First-principles data

## Fr₂BeSe₂ (space group C2/m)
r2SCAN+rVV10 results
shortest Be–Se distance: 2.09 Å
shortest Fr–Se distance: 3.48 Å

## Y₂AgAu (space group Fm3̄m)
r2SCAN meta-GGA results
shortest Y–Ag distance: 3.12 Å
shortest Y–Au distance: 3.12 Å

## Cd5TeS4 (space group I-4m2)
r2SCAN+rVV10 results
shortest Cd–S distance: 2.54 Å
shortest Cd–Te distance: 2.78 Å

## Pt₅Ag₃ (space group C2/m)
r2SCAN meta-GGA results
shortest Pt–Pt distance: 2.74 Å
shortest Ag–Ag distance: 2.78 Å

## K₇Pt₄(CN)₁₆·6H₂O (space group P1̄)
r2SCAN+rVV10 results
shortest O–H distance: 0.97 Å
shortest C–N distance: 1.16 Å
shortest Pt–C distance: 1.98 Å
shortest K–O distance: 2.67 Å
shortest K–N distance: 2.79 Å

## K3NaCr2Cl9 (space group P-3m1)
r2SCAN+U+rVV10 results
shortest Cr–Cl distance: 2.36 Å
shortest Na–Cl distance: 2.62 Å
shortest K–Cl distance: 3.46 Å

## Ag3MnO4 (space group C2/c)
r2SCAN+U results
shortest Mn–O distance: 1.71 Å
shortest Ag–O distance: 2.15 Å

## NiPd₅Cu₄ (space group P4/mmm)
r2SCAN meta-GGA results
shortest Ni–Pd distance: 2.56 Å
shortest Pd–Cu distance: 2.57 Å

## Hf₄RuRh₃ (space group P4/mmm)
r2SCAN meta-GGA results
shortest Hf–Rh distance: 2.81 Å
shortest Hf–Ru distance: 2.81 Å

## HfGeTe (space group P4/nmm)
r2SCAN+rVV10 results
shortest Ge–Ge distance: 2.63 Å
shortest Hf–Ge distance: 2.82 Å
shortest Hf–Te distance: 2.94 Å

## CsAg3Cl4 (space group Cmmm)
r2SCAN+rVV10 results
shortest Ag–Cl distance: 2.62 Å
shortest Cs–Cl distance: 3.42 Å

## UOSe (space group P4/nmm)
r2SCAN meta-GGA results
shortest U–O distance: 2.35 Å
shortest U–Se distance: 3.06 Å

## CaScPt₂Al (space group I4̄m2)
r2SCAN meta-GGA results
shortest Pt–Al distance: 2.62 Å
shortest Sc–Pt distance: 2.62 Å
shortest Ca–Pt distance: 3.25 Å

## eta-Ti₃NiAl₂O
r2SCAN meta-GGA results
shortest Ti–O distance: 2.11 Å
shortest Ni–Al distance: 2.45 Å

## Y₄MgS₇ (space group Cm)
r2SCAN meta-GGA results
shortest Mg–S distance: 2.54 Å
shortest Y–S distance: 2.66 Å

## Cs₆ZnF₈ (space group R3̄)
r2SCAN meta-GGA results
shortest Zn–F distance: 2.08 Å
shortest Cs–F distance: 2.84 Å